r2SCAN meta-GGA gives trigonal aluminum nitride (Al2N) (P3) a volumetric mass density of 2.99 g/cm³, a formation energy ΔEcp relative to the most competing phases of 89 meV atom⁻¹, an E_coh per atom of 4.99 eV per atom and a Fermi-level density of states of 0.16 per eV per atom.
r2SCAN meta-GGA predicts that monoclinic zirconium cobalt germanide (Zr2CoGe2) (C2/m) has a formation energy per atom of -0.76 eV per atom.
r2SCAN meta-GGA predicts that YbGa2 (P63/mmc) has an Yb c-axis RMS displacement at 298 K of 0.085 Å, a u_rms of Yb perpendicular to c at 298 K of 0.091 Å, a Ga c-axis RMS displacement at 298 K of 0.107 Å and a u_rms of Ga perpendicular to c at 298 K of 0.082 Å.
r2SCAN+rVV10 predicts that the Au–Sb exchange defect in cubic lanthanum gold antimonide (La3Au3Sb4) (I-43d) (charge: 0) has a formation energy of a pair of neighbouring anti-site defects of 3.83 eV.
r2SCAN with HSE06 band edges gives sulfur-site nitrogen (NS) in 8H-zinc sulfide (P63mc) (Wyckoff 2b, x = 1/3, y = 2/3, z = 0.22, at the chemical potential limit most favourable to the defect) a defect formation energy at mid-gap of 1.49 eV.
r2SCAN meta-GGA predicts that cubic Pd-In compound PdIn (Pm-3m) ((111)-plane biaxial strain: +1.5%) has a mean atomic volume of 17.8 Å^3/atom.
r2SCAN meta-GGA gives tetragonal Fe-Zn-Al compound Fe2ZnAl (I4/mmm) a mean atomic volume of 12.7 Å^3/atom.
r2SCAN meta-GGA gives cubic W-Fe-Pt compound WFe4Pt (F-43m) an electronic density of states at the Fermi level N(EF) of 0.70 per eV per atom.
r2SCAN+rVV10 with HSE06 band edges predicts that an interstitial hydrogen atom (H_{i}) in 2H-molybdenum sulfide selenide (P63mc) (at the chemical potential limit most favorable to the defect) has a formation energy (charge +1, Fermi level at VBM) of 1.22 eV, a formation energy (charge 0, Fermi level at VBM) of 2.17 eV and a formation energy (charge -1, Fermi level at VBM) of 3.49 eV.
SevenNet-l3i5 (machine-learned potential) gives hexagonal calcium yttrium selenide (CaYSe2) (P63/mmc) an arithmetic mean of the Voigt and Reuss shear moduli of 24.15 GPa, a VRH-averaged elastic modulus E of 62.97 GPa, a total-energy difference E − E_R-3m of 40.22 meV atom⁻¹, a polycrystalline Poisson's ratio ν (Hill average) of 0.303, an isotropic aggregate VP of 4.277 km/s and a transverse acoustic velocity vT in polycrystalline form of 2.272 km/s.
r2SCAN meta-GGA gives La2Ni5Cu5 (Pmmm) an average volume of lanthanum atoms by Bader partitioning of 19.9 Å³, an average volume of nickel atoms by Bader partitioning of 13.2 Å³ and an average volume of copper atoms by Bader partitioning of 13.7 Å³.
r2SCAN meta-GGA predicts that amorphous Si66Al19Ti9Mg6 oxide (remark: a learned potential made the glass) has a formation energy per atom of -2.965 eV per atom.
r2SCAN+rVV10 gives PbS(100)/LaCuO2(01-12) a separation work of 0.586 J/m2, a shortest interatomic distance across the interface of 2.43 Å and an interface dipole potential step ΔV of 0.312 eV.
r2SCAN meta-GGA gives YSc2Ni2 (Cmc21) a bulk elastic modulus of 83 GPa.
r2SCAN meta-GGA gives rhombohedral rubidium praseodymium selenide (RbPrSe2) (R-3m) (external pressure of 1 GPa) a net spin moment of 0.50 μ_B/atom.
r2SCAN meta-GGA predicts that monoclinic CaMgO6Te2 (C2/c) (at T = 300 K) has a phonon frequency below which 50% of the heat is carried of 49 cm^-1 and a phonon frequency below which 90% of the heat is carried of 273 cm^-1.